Calculated properties

compound; space group; method; result
β-AgI; -; OFR2; "cell volume V 136.2 Å³; number of atoms in the cell 4"
LaGdCuTiO₆; P2₁/m; r2SCAN+U; cell volume V (20 atoms) 242.6 Å³